Formula, Space group, Functional, Result
WMoCoB₂, "Cmmm, no. 65", SevenNet-l3i5 (machine-learned potential), cell volume (20 atoms) 209.4 Å³
Ba₂Cd₃Al, "Cm, no. 8", r2SCAN+rVV10, unit cell volume (Z = 2) 363.0 Å³; volume per atom 30.25 Å³
ZnSe, Fm-3m, optB88-vdW, unit-cell volume 157.9 Å³; number of atoms in the cell 8; volume per atom 19.73 Å³
Ba₇Sr₈NiO₁₆, "C2/m, no. 12", r2SCAN meta-GGA, unit cell volume (64 atoms) 1185 Å³
K₈SeS₃, "Pm3̄m, no. 221", DFT (PBE), conventional cell volume 428.4 Å³; number of atoms in the cell 12; volume per atom 35.70 Å³
L10 NiCu, -, DFT-LDA, cell volume (2 atoms) 20.80 Å³
InGaSb₂, "R3̄m, no. 166", r2SCAN meta-GGA, "volume of the unit cell (hexagonal axes, 12 atoms) 310.8 Å³"
CuNi3Sn2, Immm, MACE-MPA-0 (machine-learned potential), unit cell volume 178.8 Å³; number of atoms in the cell 12; volume per atom 14.90 Å³
TlSeO₃F, "P2₁/m, no. 11", SevenNet-l3i5+D3(BJ) (machine-learned potential), unit cell volume (Z = 2) 199.0 Å³
HfAgCu, P4/mmm, optPBE-vdW, conventional cell volume (Z = 2) 103.0 Å³; volume per atom 17.16 Å³
Hg₃Cd₅S₇Se, "P3m1, no. 156", Stillinger-Weber (force field), volume of the conventional unit cell (16 atoms) 404.5 Å³; volume per atom 25.28 Å³
CAl₄Cl₆O, "R3m, no. 160", rev-vdW-DF2, "unit cell volume (hexagonal axes, 36 atoms) 929.9 Å³; volume per atom 25.83 Å³"
rock-salt InSb, Fm-3m, DFT (PBEsol), volume of the unit cell 220.2 Å³; number of atoms in the cell 8
CaMnHf₂Se₆, "P312, no. 149", r2SCAN meta-GGA, unit cell volume 268.3 Å³; number of atoms in the cell 10; volume per atom 26.83 Å³
ScIn4S7, C2/m, r2SCAN+rVV10, unit cell volume (Z = 2) 534.7 Å³
Ba10Sb4O3, I4/mmm, r2SCAN meta-GGA, unit cell volume (Z = 2) 1143 Å³; volume per atom 33.63 Å³